First-principles data

We ran r²SCAN on calcium nickel nitride (P42/mmc) and found that its theoretical density is 4.28 g cm⁻³ and its cohesive energy Ec is 4.60 eV atom⁻¹.
When Mn5Bi2Se2 (P-3m1) is calculated with r²SCAN+rVV10, the theoretical density is 6.48 g cm⁻³, the cohesive energy Ec is 3.38 eV atom⁻¹ and the DOS at EF is 0.076 per eV per atom.
We ran r²SCAN on LuCu5S4 (Pmc21) and found that its theoretical density is 6.34 g cm⁻³ and its cohesive energy Ec is 4.26 eV atom⁻¹. Experimentally, LuCu5S4 (hexagonal Cu5RTe4 type) has a density of 5.77 g/cm³ (direct density measurement).
When LuNiSi2 (Cmcm) is calculated with r²SCAN, the theoretical density is 7.81 g cm⁻³, the energy relative to competing phases is -36 meV per atom, the cohesive energy Ec is 5.39 eV atom⁻¹ and the DOS at EF is 0.32 per eV per atom.
We ran r²SCAN on Eu2UP3 (Immm) and found that its theoretical density is 7.07 g cm⁻³, its energy relative to competing phases is 2 meV per atom, its cohesive energy Ec is 4.75 eV atom⁻¹ and its DOS at EF is 1.32 per eV per atom.
We ran r²SCAN on TlWCl5 (C2/m) and found that its theoretical density is 5.01 g cm⁻³, its energy relative to competing phases is 78 meV per atom and its cohesive energy Ec is 3.41 eV atom⁻¹.
We ran r²SCAN on ThPCl (P4/nmm) and found that its theoretical density is 5.77 g cm⁻³, its energy relative to competing phases is 238 meV per atom and its cohesive energy Ec is 5.30 eV atom⁻¹.
We ran PBE on Mo3AsSe3 (P63/m) and found that its theoretical density is 6.96 g cm⁻³, its energy relative to competing phases is 120 meV per atom and its cohesive energy Ec is 4.66 eV atom⁻¹.
We ran r²SCAN on Ti12O7 (P312) and found that its theoretical density is 5.19 g cm⁻³, its energy relative to competing phases is 32 meV per atom, its cohesive energy Ec is 6.13 eV atom⁻¹ and its DOS at EF is 0.42 per eV per atom.
We ran r²SCAN on Be7B40C (P1) and found that its theoretical density is 2.39 g cm⁻³, its energy relative to competing phases is 43 meV per atom and its cohesive energy Ec is 5.95 eV atom⁻¹.
We ran r²SCAN on ZrIr4Be (P4/nmm) and found that its theoretical density is 17.21 g cm⁻³, its energy relative to competing phases is 77 meV per atom, its cohesive energy Ec is 6.98 eV atom⁻¹ and its DOS at EF is 0.52 per eV per atom.
When CaCd2As2 (P-3m1) is calculated with r²SCAN+rVV10, the theoretical density is 5.78 g cm⁻³, the energy relative to competing phases is -87 meV per atom and the cohesive energy Ec is 2.94 eV atom⁻¹. Measurements on it find a density of 5.74 g/cm³ (CaAl2Si2 type, X-ray density, X-ray diffraction).
When ZrCr2H4 (I41/a) is calculated with r²SCAN, the theoretical density is 5.46 g cm⁻³, the energy relative to competing phases is 52 meV per atom, the cohesive energy Ec is 3.36 eV atom⁻¹ and the DOS at EF is 0.26 per eV per atom.
We ran r²SCAN+rVV10 on RbTlBr3 (P-1) and found that its theoretical density is 5.36 g cm⁻³, its energy relative to competing phases is 91 meV per atom and its cohesive energy Ec is 2.69 eV atom⁻¹.
We ran PBE on Re2Be (I4/mmm) and found that its theoretical density is 16.49 g cm⁻³, its energy relative to competing phases is 103 meV per atom, its cohesive energy Ec is 6.56 eV atom⁻¹ and its DOS at EF is 0.45 per eV per atom.
We ran PBE on spinel magnesium thioaluminate and found that its theoretical density is 2.55 g cm⁻³, its energy relative to competing phases is 12 meV per atom and its cohesive energy Ec is 4.14 eV atom⁻¹.